Calculated properties

## Fe4Al3Ge [P4/mmm]
DFT (PBEsol) results
remark: other calculations of this phase find no net moment
net magnetic moment: 1.75 μB per formula unit

## Ca15Ge9O32 [P1]
DFT (r2SCAN) results
magnetic moment: 0.00 μB per formula unit